DFT results

Compound	Symmetry	Case	Method	Remark	Result
Nb2CoS4	Pnnm	-	DFT-r2SCAN	-	K/G 1.41; longitudinal wave speed cL 6.09 km/s; speed of sound (transverse waves) 3.67 km/s; Debye sound velocity vD 4.06 km/s; Debye temperature TD 473 K; minimum lattice thermal conductivity 1.1 W/mK
BN	F-43m	diffusion of interstitial S, zinc-blende, q = +2, unpaired electrons: 2	DFT-r2SCAN	If the spin changes on the way, to 0 unpaired electrons, the barrier in r2SCAN could be as low as 4.10 eV; If the spin changes on the way, to 0 unpaired electrons, the barrier in HSE06 could be as low as 4.08 eV	barrier to long-range migration in three dimensions 4.83 eV
Ga2FeTi2	I4_1/amd	-	DFT-r2SCAN	-	Ti 3d partial density of states at the Fermi level per eV per Ti atom 0.26; Fe 3d partial density of states at the Fermi level per eV per Fe atom 0.23; Ga 4s partial density of states at the Fermi level per eV per Ga atom 0.002; Ga 4p partial density of states at the Fermi level per eV per Ga atom 0.037
SnNiF4	P-1	-	r2SCAN+U	-	electron occupation of the 3d subshell per nickel atom 8.1; DOS-weighted average of E − E_VBM over occupied Ni 3d states -2.88 eV; electron occupation of the 5s subshell per tin atom 1.7; DOS-weighted average of E − E_VBM over occupied Sn 5s states -3.50 eV; electron occupation of the 5p subshell per tin atom 0.8; DOS-weighted average of E − E_VBM over occupied Sn 5p states -4.05 eV
SnIn3Na3O8	R-3m	-	DFT-r2SCAN	-	Sn–O nearest-neighbor distance 2.08 angstrom; In–O nearest-neighbor distance 2.19 angstrom; Na–O nearest-neighbor distance 2.44 angstrom
Co2CuGe	I4/mmm	-	DFT-r2SCAN	-	asymptotic Curie temperature -325 K
non-crystalline Fe55B35Ta10	-	-	DFT-r2SCAN	a learned potential made the glass; this method failed its lab check	phonon thermal conductivity at 300 K 0.64 W/mK
In4Rh2YSr	Amm2	-	DFT-r2SCAN	-	spectral reflectance R(λ) at 450 nm 50 %; spectral reflectance R(λ) at 550 nm 46 %; spectral reflectance R(λ) at 633 nm 52 %; spectral reflectance R(λ) at 650 nm 52 %
W2C(101)/CsBr(110)	-	-	r2SCAN+rVV10 with HSE06 band edges	this method failed a lab check: a barrier's change between two metals on one substrate	φBn 1.36 eV; φBp 4.20 eV
non-crystalline Fe39Co34B27	-	-	DFT-r2SCAN	a learned potential made the glass; this method failed its lab check	phonon thermal conductivity at 300 K 0.87 W/mK
GeTa2O6	Cc	-	DFT-r2SCAN	-	compression modulus 124 GPa
hexagonal C(0001) deposited on AlF3(0001)	-	-	r2SCAN+rVV10	-	minimum atom–atom distance between film and substrate 3.02 angstrom; interfacial dipole -0.174 eV